| Formula | Symmetry | Theory | Result |
|---|---|---|---|
| SiSb | R3m | rVV10 | volume of the unit cell (hexagonal axes, 12 atoms) 349.2 Å³ |
| Nb₄B | P4/nbm, tetragonal | r²SCAN | cell volume V (10 atoms) 163.1 Å³ |